First-principles data

The (100) surface of RbSnCl3 (space group P21/m, No. 11) (10.9 Å slab) was studied in rSCAN, where its surface electron affinity χ equals 2.52 eV.

SrNi2Sn2 (space group C2/m, No. 12) was studied in r2SCAN, where its ρλ along the worst axis equals 17.6 ×10⁻¹⁶ Ω m².

Sc5Sn2Ge2 (space group Cmce, No. 64) was studied in r2SCAN, where its real part of the dielectric function at 633 nm equals 4.3 and its Im(ε) at 633 nm equals 16.

Within r2SCAN+rVV10, P4/mmm CoPt(101) on Pnma Co2Si(001) is found to have a minimum atom–atom distance between film and substrate of 2.28 Å.

Fr3MoS4 (space group Pmmn) was studied in r2SCAN+rVV10, where its mean Bader basin volume V_Bader of Fr equals 42.7 Å3, its mean Bader basin volume V_Bader of Mo equals 15.2 Å3 and its mean Bader basin volume V_Bader of S equals 35.6 Å3.

TiCoNiIr (space group Pmmm, No. 47) was studied in r2SCAN, where its bulk elastic modulus equals 225 GPa.

Within r2SCAN, Cu2ZnSiSeS3 (space group Cm, No. 8) is found to have a static dielectric constant κ of 9.5.

Within r2SCAN, Ca5Mg2Ga (space group Pbam) is found to have an EFG V_zz (Mg) of 0.32 ×10²¹ V/m², a magnesium electric field gradient (EFG) asymmetry parameter of 0.16, a size of the Mg NMR quadrupolar coupling C_Q of 1.54 MHz, a highest pure quadrupole resonance frequency of magnesium of 0.460 MHz, an EFG V_zz (Ga) of 4.41 ×10²¹ V/m² and a gallium electric field gradient (EFG) asymmetry parameter of 0.08.

Tl3CuNb2Se12 (space group P21/c, No. 14) was studied in MS2, where its E_f equals -0.46 eV/atom.

S vacancy in Cu3VTe3S (space group R3m) (in the growth that favours it most) was studied in r2SCAN with HSE06 band edges, where its defect formation energy with E_F halfway between the VBM and CBM equals 2.87 eV.

NaAuO2 (space group P21/c, No. 14) was studied in r2SCAN, where its magnetic moment per atom equals 0.00 μ_B/atom.

LuLiO2 (space group P63/mmc, No. 194) was studied in BEEF-vdW, where its computed minimum direct band gap equals 3.161 eV.